Calculated properties

* La4N2Se2S [C2/m]: r2SCAN + spin-orbit coupling (remark: The undoped crystal's own electrons and holes change the coefficient by 10 μV/K or more up to 10¹⁸ per cm³ at 900 K, and the second set's often at heavier doping and lower temperature too. Those values hang on the gap, and on giving electrons and holes the same relaxation time. r2SCAN usually makes a gap too narrow. HSE06 gives these bands a gap of 1.62 eV) σ/τ in the direction of maximum conductivity at zero doping and T = 600 K 0.00010 ×10¹⁸ per Ω m s, σ/τ in the direction of maximum conductivity at zero doping and T = 900 K 0.0089 ×10¹⁸ per Ω m s, second-largest eigenvalue of the σ/τ tensor at zero doping and 600 K 8e-05 ×10¹⁸ per Ω m s, second-largest eigenvalue of the σ/τ tensor at zero doping and 900 K 0.0048 ×10¹⁸ per Ω m s, undoped electrical conductivity normalised by relaxation time τ (third principal axis, 600 K) 5.5e-05 ×10¹⁸ per Ω m s, undoped electrical conductivity normalised by relaxation time τ (third principal axis, 900 K) 0.0037 ×10¹⁸ per Ω m s
* ThSe3 [P21/m]: r2SCAN + spin-orbit coupling (remark: The undoped crystal's own electrons and holes change the coefficient by 10 μV/K or more up to 10¹⁸ per cm³ at 900 K, and the second set's often at heavier doping and lower temperature too. Those values hang on the gap, and on giving electrons and holes the same relaxation time. r2SCAN usually makes a gap too narrow. HSE06 gives these bands a gap of 2.04 eV) intrinsic conductivity normalised by the relaxation time τ at 900 K 0.0034 ×10¹⁸ per Ω m s
* orthorhombic BaTeS2 [Imm2]: HSE06 + spin-orbit coupling intrinsic a-axis conductivity per unit relaxation time (σa/τ) at T = 900 K 0.00028 ×10¹⁸ per Ω m s, ratio of b-axis electrical conductivity to relaxation time at 900 K without doping 0.00022 ×10¹⁸ per Ω m s, σc/τ (undoped, 900 K) 0.00014 ×10¹⁸ per Ω m s
* orthorhombic Ca5Ga2As6 [Pbam]: r2SCAN + spin-orbit coupling (remark: The undoped crystal's own electrons and holes change the coefficient by 10 μV/K or more up to 10¹⁹ per cm³ at 600 K and up to 10²⁰ at 900 K, and the second set's often at heavier doping and lower temperature too. Those values, of which some even have their sign reversed, hang on the gap, and on giving electrons and holes the same relaxation time. r2SCAN usually makes a gap too narrow. HSE06 gives these bands a gap of 0.69 eV) intrinsic a-axis conductivity per unit relaxation time (σa/τ) at T = 300 K 0.00042 ×10¹⁸ per Ω m s, intrinsic a-axis conductivity per unit relaxation time (σa/τ) at T = 600 K 0.028 ×10¹⁸ per Ω m s, intrinsic a-axis conductivity per unit relaxation time (σa/τ) at T = 900 K 0.13 ×10¹⁸ per Ω m s, ratio of b-axis electrical conductivity to relaxation time at 300 K without doping 0.0024 ×10¹⁸ per Ω m s, ratio of b-axis electrical conductivity to relaxation time at 600 K without doping 0.23 ×10¹⁸ per Ω m s, ratio of b-axis electrical conductivity to relaxation time at 900 K without doping 1.1 ×10¹⁸ per Ω m s
* monoclinic LaSe2 [P2_1/c]: r2SCAN + spin-orbit coupling (remark: The undoped crystal's own electrons and holes change the coefficient by 10 μV/K or more up to 10¹⁸ per cm³ at 600 K and up to 10¹⁹ at 900 K, and the second set's often at heavier doping and lower temperature too. Those values hang on the gap, and on giving electrons and holes the same relaxation time. r2SCAN usually makes a gap too narrow. HSE06 gives these bands a gap of 0.66 eV) σ/τ in the direction of maximum conductivity at zero doping and T = 300 K 0.00069 ×10¹⁸ per Ω m s, σ/τ in the direction of maximum conductivity at zero doping and T = 600 K 0.17 ×10¹⁸ per Ω m s, σ/τ in the direction of maximum conductivity at zero doping and T = 900 K 1.3 ×10¹⁸ per Ω m s, second-largest eigenvalue of the σ/τ tensor at zero doping and 300 K 0.00045 ×10¹⁸ per Ω m s, second-largest eigenvalue of the σ/τ tensor at zero doping and 600 K 0.11 ×10¹⁸ per Ω m s, second-largest eigenvalue of the σ/τ tensor at zero doping and 900 K 0.83 ×10¹⁸ per Ω m s
* monoclinic Cu2CdSiTe2S2 [C2]: HSE06 + spin-orbit coupling σ/τ in the direction of maximum conductivity at zero doping and T = 900 K 0.00029 ×10¹⁸ per Ω m s, second-largest eigenvalue of the σ/τ tensor at zero doping and 900 K 0.00029 ×10¹⁸ per Ω m s, undoped electrical conductivity normalised by relaxation time τ (third principal axis, 900 K) 0.00021 ×10¹⁸ per Ω m s
* LiSr2Ge3 [Fmmm]: HSE06 + spin-orbit coupling σc/τ (undoped, 300 K) 36 ×10¹⁸ per Ω m s, σc/τ (undoped, 600 K) 36 ×10¹⁸ per Ω m s, σc/τ (undoped, 900 K) 36 ×10¹⁸ per Ω m s
* monoclinic Na5GaGe2 [P2_1/m]: HSE06 + spin-orbit coupling intrinsic conductivity normalised by the relaxation time τ at 300 K 0.0013 ×10¹⁸ per Ω m s, intrinsic conductivity normalised by the relaxation time τ at 600 K 0.14 ×10¹⁸ per Ω m s, intrinsic conductivity normalised by the relaxation time τ at 900 K 0.83 ×10¹⁸ per Ω m s
* monoclinic Te3Se4 [C2/m]: HSE06 + spin-orbit coupling intrinsic conductivity normalised by the relaxation time τ at 300 K 98 ×10¹⁸ per Ω m s, intrinsic conductivity normalised by the relaxation time τ at 600 K 95 ×10¹⁸ per Ω m s, intrinsic conductivity normalised by the relaxation time τ at 900 K 92 ×10¹⁸ per Ω m s
* triclinic ordered Ge0.3125Si0.6875 [P1]: r2SCAN + spin-orbit coupling (remark: The undoped crystal's own electrons and holes change the coefficient by 10 μV/K or more up to 10¹⁹ per cm³ at 900 K, and the second set's often at heavier doping and lower temperature too. Those values hang on the gap, and on giving electrons and holes the same relaxation time. r2SCAN usually makes a gap too narrow. HSE06 gives these bands a gap of 1.03 eV) σ/τ in the direction of maximum conductivity at zero doping and T = 600 K 0.011 ×10¹⁸ per Ω m s, σ/τ in the direction of maximum conductivity at zero doping and T = 900 K 0.21 ×10¹⁸ per Ω m s, second-largest eigenvalue of the σ/τ tensor at zero doping and 600 K 0.010 ×10¹⁸ per Ω m s, second-largest eigenvalue of the σ/τ tensor at zero doping and 900 K 0.20 ×10¹⁸ per Ω m s, undoped electrical conductivity normalised by relaxation time τ (third principal axis, 600 K) 0.010 ×10¹⁸ per Ω m s, undoped electrical conductivity normalised by relaxation time τ (third principal axis, 900 K) 0.19 ×10¹⁸ per Ω m s
* orthorhombic KGaH2 [Cmcm]: r2SCAN + spin-orbit coupling intrinsic a-axis conductivity per unit relaxation time (σa/τ) at T = 900 K 0.00026 ×10¹⁸ per Ω m s, ratio of b-axis electrical conductivity to relaxation time at 900 K without doping 0.00037 ×10¹⁸ per Ω m s, σc/τ (undoped, 900 K) 0.0069 ×10¹⁸ per Ω m s
* orthorhombic BaSrMgSb2 [Cmc2_1]: r2SCAN + spin-orbit coupling (remark: The undoped crystal's own electrons and holes change the coefficient by 10 μV/K or more up to 10¹⁸ per cm³ at 900 K, and the second set's often at heavier doping and lower temperature too. Those values hang on the gap, and on giving electrons and holes the same relaxation time. r2SCAN usually makes a gap too narrow. HSE06 gives these bands a gap of 0.86 eV) intrinsic a-axis conductivity per unit relaxation time (σa/τ) at T = 600 K 0.0046 ×10¹⁸ per Ω m s, intrinsic a-axis conductivity per unit relaxation time (σa/τ) at T = 900 K 0.093 ×10¹⁸ per Ω m s, ratio of b-axis electrical conductivity to relaxation time at 600 K without doping 0.0013 ×10¹⁸ per Ω m s, ratio of b-axis electrical conductivity to relaxation time at 900 K without doping 0.025 ×10¹⁸ per Ω m s, σc/τ (undoped, 600 K) 0.0026 ×10¹⁸ per Ω m s, σc/τ (undoped, 900 K) 0.047 ×10¹⁸ per Ω m s
* orthorhombic K2AuBi [Cmcm]: HSE06 + spin-orbit coupling intrinsic a-axis conductivity per unit relaxation time (σa/τ) at T = 900 K 0.0018 ×10¹⁸ per Ω m s, ratio of b-axis electrical conductivity to relaxation time at 900 K without doping 0.0035 ×10¹⁸ per Ω m s, σc/τ (undoped, 900 K) 0.0095 ×10¹⁸ per Ω m s
* Ti3SnO7 [P21/m]: r2SCAN + spin-orbit coupling σ/τ in the direction of maximum conductivity at zero doping and T = 900 K 0.0011 ×10¹⁸ per Ω m s, second-largest eigenvalue of the σ/τ tensor at zero doping and 900 K 0.00015 ×10¹⁸ per Ω m s, undoped electrical conductivity normalised by relaxation time τ (third principal axis, 900 K) 4.4e-05 ×10¹⁸ per Ω m s
* triclinic AgScCr2O8·2H2O [P-1]: r2SCAN + spin-orbit coupling (remark: The undoped crystal's own electrons and holes change the coefficient by 10 μV/K or more up to 10¹⁸ per cm³ at 900 K, and the second set's often at heavier doping and lower temperature too. Those values hang on the gap, and on giving electrons and holes the same relaxation time. r2SCAN usually makes a gap too narrow. HSE06 gives these bands a gap of 2.81 eV; The holes are so heavy that they may hop rather than move in bands, which the calculation assumes) σ/τ in the direction of maximum conductivity at zero doping and T = 900 K 0.00040 ×10¹⁸ per Ω m s, second-largest eigenvalue of the σ/τ tensor at zero doping and 900 K 0.00017 ×10¹⁸ per Ω m s, undoped electrical conductivity normalised by relaxation time τ (third principal axis, 900 K) 0.00016 ×10¹⁸ per Ω m s
* monoclinic SrCuSbTe3 [P2_1/m]: HSE06 + spin-orbit coupling σ/τ in the direction of maximum conductivity at zero doping and T = 600 K 0.0043 ×10¹⁸ per Ω m s, σ/τ in the direction of maximum conductivity at zero doping and T = 900 K 0.11 ×10¹⁸ per Ω m s, second-largest eigenvalue of the σ/τ tensor at zero doping and 600 K 0.00093 ×10¹⁸ per Ω m s, second-largest eigenvalue of the σ/τ tensor at zero doping and 900 K 0.024 ×10¹⁸ per Ω m s, undoped electrical conductivity normalised by relaxation time τ (third principal axis, 600 K) 0.00017 ×10¹⁸ per Ω m s, undoped electrical conductivity normalised by relaxation time τ (third principal axis, 900 K) 0.0049 ×10¹⁸ per Ω m s
* tetragonal HgBeSe2 [I-42d]: HSE06 + spin-orbit coupling intrinsic conductivity normalised by the relaxation time τ at 900 K 7.7e-05 ×10¹⁸ per Ω m s
* tetragonal BaAl2Te4 [P4/nbm]: r2SCAN + spin-orbit coupling intrinsic a-axis conductivity per unit relaxation time (σa/τ) at T = 900 K 0.00010 ×10¹⁸ per Ω m s, σc/τ (undoped, 900 K) 0.00013 ×10¹⁸ per Ω m s
* monoclinic MgP4 [P2_1/c]: HSE06 + spin-orbit coupling σ/τ in the direction of maximum conductivity at zero doping and T = 600 K 6.4e-05 ×10¹⁸ per Ω m s, σ/τ in the direction of maximum conductivity at zero doping and T = 900 K 0.0069 ×10¹⁸ per Ω m s, second-largest eigenvalue of the σ/τ tensor at zero doping and 600 K 5.4e-05 ×10¹⁸ per Ω m s, second-largest eigenvalue of the σ/τ tensor at zero doping and 900 K 0.0050 ×10¹⁸ per Ω m s, undoped electrical conductivity normalised by relaxation time τ (third principal axis, 600 K) 3.1e-05 ×10¹⁸ per Ω m s, undoped electrical conductivity normalised by relaxation time τ (third principal axis, 900 K) 0.0033 ×10¹⁸ per Ω m s
* monoclinic Ta2PdSe2S4 [C2/m]: HSE06 + spin-orbit coupling intrinsic conductivity normalised by the relaxation time τ at 300 K 35 ×10¹⁸ per Ω m s, intrinsic conductivity normalised by the relaxation time τ at 600 K 41 ×10¹⁸ per Ω m s, intrinsic conductivity normalised by the relaxation time τ at 900 K 47 ×10¹⁸ per Ω m s
* orthorhombic TlPbI3 [Cmcm]: r2SCAN + spin-orbit coupling intrinsic a-axis conductivity per unit relaxation time (σa/τ) at T = 900 K 0.00024 ×10¹⁸ per Ω m s, ratio of b-axis electrical conductivity to relaxation time at 900 K without doping 0.00011 ×10¹⁸ per Ω m s, σc/τ (undoped, 900 K) 0.00016 ×10¹⁸ per Ω m s
* stannite Ag2CdSnS4: HSE06 + spin-orbit coupling intrinsic conductivity normalised by the relaxation time τ at 900 K 0.0019 ×10¹⁸ per Ω m s
* orthorhombic InAsSe3 [Cmc2_1]: HSE06 + spin-orbit coupling intrinsic conductivity normalised by the relaxation time τ at 600 K 8.3e-05 ×10¹⁸ per Ω m s, intrinsic conductivity normalised by the relaxation time τ at 900 K 0.0072 ×10¹⁸ per Ω m s
* tetragonal Ta2NiRuSn2 [I-42d]: HSE06 + spin-orbit coupling intrinsic a-axis conductivity per unit relaxation time (σa/τ) at T = 300 K 6.2e-06 ×10¹⁸ per Ω m s, intrinsic a-axis conductivity per unit relaxation time (σa/τ) at T = 600 K 0.010 ×10¹⁸ per Ω m s, intrinsic a-axis conductivity per unit relaxation time (σa/τ) at T = 900 K 0.18 ×10¹⁸ per Ω m s, σc/τ (undoped, 300 K) 4.1e-06 ×10¹⁸ per Ω m s, σc/τ (undoped, 600 K) 0.0059 ×10¹⁸ per Ω m s, σc/τ (undoped, 900 K) 0.090 ×10¹⁸ per Ω m s
* Ca2MgSb2 [Cmc21]: r2SCAN + spin-orbit coupling (remark: The undoped crystal's own electrons and holes change the coefficient by 10 μV/K or more up to 10¹⁸ per cm³ at 900 K, and the second set's often at heavier doping and lower temperature too. Those values hang on the gap, and on giving electrons and holes the same relaxation time. r2SCAN usually makes a gap too narrow. HSE06 gives these bands a gap of 0.85 eV) intrinsic conductivity normalised by the relaxation time τ at 600 K 0.0038 ×10¹⁸ per Ω m s, intrinsic conductivity normalised by the relaxation time τ at 900 K 0.065 ×10¹⁸ per Ω m s
* CdSnP2 chalcopyrite: r2SCAN + spin-orbit coupling (remark: The undoped crystal's own electrons and holes change the coefficient by 10 μV/K or more up to 10¹⁸ per cm³ at 900 K, and the second set's often at heavier doping and lower temperature too. Those values hang on the gap, and on giving electrons and holes the same relaxation time. r2SCAN usually makes a gap too narrow. HSE06 gives these bands a gap of 1.24 eV) intrinsic conductivity normalised by the relaxation time τ at 600 K 0.00094 ×10¹⁸ per Ω m s, intrinsic conductivity normalised by the relaxation time τ at 900 K 0.028 ×10¹⁸ per Ω m s
* BaCaSi [Pnma]: r2SCAN + spin-orbit coupling (remark: The undoped crystal's own electrons and holes change the coefficient by 10 μV/K or more up to 10¹⁹ per cm³ at 600 K and up to 10²⁰ at 900 K, and the second set's often at heavier doping and lower temperature too. Those values, of which some even have their sign reversed, hang on the gap, and on giving electrons and holes the same relaxation time. r2SCAN usually makes a gap too narrow. HSE06 gives these bands a gap of 0.68 eV) σc/τ (undoped, 300 K) 0.00022 ×10¹⁸ per Ω m s, σc/τ (undoped, 600 K) 0.046 ×10¹⁸ per Ω m s, σc/τ (undoped, 900 K) 0.35 ×10¹⁸ per Ω m s
* monoclinic Cu2CdIn2Se5 [Cm]: r2SCAN + spin-orbit coupling (remark: The undoped crystal's own electrons and holes change the coefficient by 10 μV/K or more up to 10¹⁹ per cm³ at 300 K, up to 10²⁰ at 600 K and up to 10²⁰ at 900 K, and the second set's often at heavier doping and lower temperature too. Those values, of which some even have their sign reversed, hang on the gap, and on giving electrons and holes the same relaxation time. r2SCAN can close a real gap. HSE06 gives these bands a gap of 0.58 eV) undoped electrical conductivity normalised by relaxation time τ (third principal axis, 300 K) 0.62 ×10¹⁸ per Ω m s, undoped electrical conductivity normalised by relaxation time τ (third principal axis, 600 K) 1.6 ×10¹⁸ per Ω m s, undoped electrical conductivity normalised by relaxation time τ (third principal axis, 900 K) 2.9 ×10¹⁸ per Ω m s
* LaAsTe [Pnma]: r2SCAN + spin-orbit coupling (remark: The undoped crystal's own electrons and holes change the coefficient by 10 μV/K or more up to 10¹⁸ per cm³ at 300 K, up to 10¹⁹ at 600 K and up to 10²⁰ at 900 K, and the second set's often at heavier doping and lower temperature too. Those values hang on the gap, and on giving electrons and holes the same relaxation time. r2SCAN usually makes a gap too narrow. HSE06 gives these bands a gap of 0.39 eV) intrinsic a-axis conductivity per unit relaxation time (σa/τ) at T = 300 K 0.049 ×10¹⁸ per Ω m s, intrinsic a-axis conductivity per unit relaxation time (σa/τ) at T = 600 K 0.80 ×10¹⁸ per Ω m s, intrinsic a-axis conductivity per unit relaxation time (σa/τ) at T = 900 K 2.2 ×10¹⁸ per Ω m s, ratio of b-axis electrical conductivity to relaxation time at 300 K without doping 0.054 ×10¹⁸ per Ω m s, ratio of b-axis electrical conductivity to relaxation time at 600 K without doping 1.1 ×10¹⁸ per Ω m s, ratio of b-axis electrical conductivity to relaxation time at 900 K without doping 4.1 ×10¹⁸ per Ω m s
* orthorhombic BaMg5Si3 [Cmcm]: r2SCAN + spin-orbit coupling (remark: The undoped crystal's own electrons and holes change the coefficient by 10 μV/K or more up to 10¹⁹ per cm³ at 300 K, up to 10²⁰ at 600 K and up to 10²⁰ at 900 K, and the second set's often at heavier doping and lower temperature too. Those values, of which some even have their sign reversed, hang on the overlap, and on giving electrons and holes the same relaxation time. r2SCAN can close a real gap. HSE06 gives these bands a gap of 0.07 eV) σc/τ (undoped, 300 K) 1.7 ×10¹⁸ per Ω m s, σc/τ (undoped, 600 K) 4.1 ×10¹⁸ per Ω m s, σc/τ (undoped, 900 K) 6.9 ×10¹⁸ per Ω m s
* monoclinic Ba2GeTe2S2 [P2_1/m]: HSE06 + spin-orbit coupling σ/τ in the direction of maximum conductivity at zero doping and T = 900 K 0.00080 ×10¹⁸ per Ω m s, second-largest eigenvalue of the σ/τ tensor at zero doping and 900 K 0.00047 ×10¹⁸ per Ω m s, undoped electrical conductivity normalised by relaxation time τ (third principal axis, 900 K) 0.00018 ×10¹⁸ per Ω m s
* monoclinic Zr3Pd4As4 [Pm]: HSE06 + spin-orbit coupling intrinsic conductivity normalised by the relaxation time τ at 300 K 28 ×10¹⁸ per Ω m s, intrinsic conductivity normalised by the relaxation time τ at 600 K 28 ×10¹⁸ per Ω m s, intrinsic conductivity normalised by the relaxation time τ at 900 K 30 ×10¹⁸ per Ω m s